Within DFT-r2SCAN, ZrTa3Si3Ge (Pm) is found to have a cell volume V (8 atoms) of 128.0 Å³.

NbWNiAl3 (R3m) was studied in DFT-r2SCAN, where its cell volume (hexagonal axes) equals 255.1 Å³ and its number of formula units Z equals 3.

Within DFT-PBE, cubic niobium mononitride is found to have a unit cell volume of 86.26 Å³, a number of formula units Z of 4 and a volume per atom of 10.78 Å³.

Within DFT-r2SCAN, Cd3SnZnSe5 (R3m) is found to have a volume of the conventional unit cell (hexagonal axes) of 687.7 Å³, a number of atoms in the cell of 30 and a volume per atom of 22.92 Å³.

Within DFT-HSE06, CdMg3Se3Te (R3m) is found to have a cell volume V (hexagonal axes) of 688.0 Å³ and a number of atoms in the cell of 24.

Ba3AlO4F (I4/mcm) was studied in DFT-PBEsol, where its unit-cell volume equals 586.3 Å³ and its number of formula units Z equals 4.

CsCdIrCl6 (P312) was studied in HSEsol, where its unit cell volume (Z = 1) equals 278.9 Å³.

Within DFT-r2SCAN, silicon carbide (P-6m2) is found to have a unit cell volume of 43.74 Å³ and a number of formula units Z of 2.

BaRuO4Br (C2/m) was studied in DFT-r2SCAN, where its volume of the unit cell equals 660.5 Å³ and its number of atoms in the cell equals 28.

ScHfSb (P4/nmm) was studied in r²SCAN+rVV10, where its volume of the conventional unit cell equals 136.1 Å³ and its number of atoms in the cell equals 6.

Within SevenNet-0 (machine-learned potential), VMn3Se6 (R-3) is found to have a unit cell volume (hexagonal axes, 30 atoms) of 625.3 Å³.

Within DFT-r2SCAN, Ca5Ag2Bi (I4/mcm) is found to have a unit-cell volume (Z = 4) of 975.4 Å³ and a volume per atom of 30.48 Å³.

MnCo2Al (Fm-3m) was studied in r²SCAN+rVV10, where its unit cell volume equals 180.0 Å³ and its number of formula units Z equals 4.

MgRu5Ga6 (Immm) was studied in DFT-r2SCAN, where its cell volume V equals 333.1 Å³, its number of atoms in the cell equals 24 and its volume per atom equals 13.88 Å³.

Yb2Be2Al2O7 (R-3m) was studied in DFT-PBE, where its volume of the conventional unit cell (hexagonal axes) equals 574.1 Å³ and its number of atoms in the cell equals 39.

Within DFT-r2SCAN, Nb3Ga (P4/mmm) is found to have a unit-cell volume (16 atoms) of 281.1 Å³ and a volume per atom of 17.57 Å³.

W2Mo5 (R-3m) was studied in EAM (force field), where its conventional cell volume (hexagonal axes, Z = 3) equals 331.4 Å³ and its volume per atom equals 15.78 Å³.

Sc2C (P-3m1) was studied in DFT-r2SCAN, where its cell volume equals 54.37 Å³ and its number of formula units Z equals 1.

NbW4Mo (P3m1) was studied in DFT-r2SCAN, where its unit cell volume (6 atoms) equals 96.85 Å³.

Within DFT-r2SCAN, Ca12PdZn6 (Im-3) is found to have a volume of the unit cell (38 atoms) of 1122 Å³.

Within r²SCAN+U, Mn2OF3 (Pnma) is found to have a unit cell volume of 314.6 Å³ and a number of formula units Z of 4.

Within rigid-ion Morse (force field), Ba2ZrTiO6 (P4mm) (remark: doubtful) is found to have a conventional cell volume of 137.7 Å³ and a number of formula units Z of 1.

Within DFT-r2SCAN, BiRuO4 (C2/c) is found to have a cell volume V (Z = 4) of 297.6 Å³ and a volume per atom of 12.40 Å³.

Within DFT-r2SCAN, RbAlSi3O8 (Cc) is found to have a unit cell volume of 862.2 Å³, a number of atoms in the cell of 52 and a volume per atom of 16.58 Å³.

BaSeAs2O8 (C2/m) was studied in DFT-r2SCAN, where its unit cell volume (24 atoms) equals 359.0 Å³.

Within DFT-PBE, BaPbSn2O6 (Amm2) is found to have a volume of the unit cell of 289.8 Å³, a number of atoms in the cell of 20 and a volume per atom of 14.49 Å³.

ZrNbHf2Si4 (Pmmm) was studied in DFT-PBEsol, where its cell volume V equals 133.7 Å³, its number of atoms in the cell equals 8 and its volume per atom equals 16.71 Å³.

TiMo6S8 (P1) was studied in DFT-r2SCAN, where its unit cell volume (15 atoms) equals 268.9 Å³ and its volume per atom equals 17.93 Å³.

Within vdW-DF-C09, β-gallium(II) sulfide is found to have a conventional cell volume of 171.8 Å³ and a number of formula units Z of 4.

LaMo2O6 (P21) was studied in r²SCAN+U, where its cell volume V (18 atoms) equals 251.5 Å³.

Within DFT-r2SCAN, hexagonal ZrO (P-62m) is found to have a cell volume (6 atoms) of 77.30 Å³.

Within DFT-r2SCAN, SnTaNbO6 (Cm) is found to have a unit cell volume (18 atoms) of 267.7 Å³.